Simulation summary

* tetragonal Na2AuSbTe4 [I-42m]: r2SCAN+rVV10 volume of the conventional unit cell 463.8 Å³, number of formula units Z 2
* triclinic Li8MgNp2O12 [P-1]: r²SCAN volume of the conventional unit cell 230.9 Å³, number of formula units Z 1